Calculated properties

compound & symmetry & method & cell volume (32 atoms) [Å³] \\
\hline
PbS & I41/a & PBE & 1478 \\